First-principles data

Crystal; Symmetry; Method; Magnetic moment per formula unit [μB]
monoclinic BaFe4S5; C2/m; r2SCAN; 0.00